DFT results

formula; symmetry; theory; result
KBa₃Ti₄H₄O₈; P4/mmm; SCAN; "unit cell volume 251.4 Å³; number of atoms in the cell 20"
HfGaAl intermetallic; P4/nmm; PBEsol; "unit cell volume 103.9 Å³; number of formula units Z 2; volume per atom 17.32 Å³"
EuHg₆P₁₆Se; P1; r2SCAN+rVV10; volume of the conventional unit cell (24 atoms) 522.5 Å³
Ba₂CrSbO₆; Fm3̄m; r2SCAN+U; "volume of the conventional unit cell (Z = 4) 524.8 Å³; volume per atom 13.12 Å³"
ScGa4AlP6; P3m1; HSE06; "cell volume V 255.6 Å³; number of formula units Z 1; volume per atom 21.30 Å³"
Cd2GeTe4; I-4; r2SCAN+rVV10; volume of the conventional unit cell (14 atoms) 459.3 Å³
MoTeSe; R3m; LDA; cell volume (hexagonal axes, Z = 3) 198.0 Å³
Li₂AgF₆ (lithium silver fluoride); P2₁/c; r2SCAN; unit cell volume (18 atoms) 198.7 Å³
Cs₃Rb₅Se₄ (cesium rubidium selenide); Pm; PET-OMAD-S (machine-learned potential); "volume of the conventional unit cell 478.2 Å³; number of formula units Z 1"
Cs2TlCl4; I4/mmm; r2SCAN+rVV10; "cell volume 503.7 Å³; number of atoms in the cell 14"
Cu2Nb2O7; C2/c; r2SCAN+U; volume of the unit cell (Z = 4) 601.5 Å³
Na₅Sn₂Bi intermetallic; P4/mmm; r2SCAN+rVV10; unit-cell volume (8 atoms) 210.6 Å³
K₂PdS₂ (potassium palladium sulfide); Immm; HSEsol; "cell volume V 234.5 Å³; number of atoms in the cell 10"
Y₃GaC (yttrium gallium carbide); Pm3̄m; r2SCAN; "volume of the unit cell (5 atoms) 114.4 Å³; volume per atom 22.88 Å³"
bismuthinite (Bi₂S₃); Pnma; B3LYP; "unit-cell volume (20 atoms) 594.8 Å³; volume per atom 29.74 Å³"
Sn₄Ge₇Si; P3m1; LDA; "unit cell volume 306.0 Å³; number of atoms in the cell 12; volume per atom 25.50 Å³"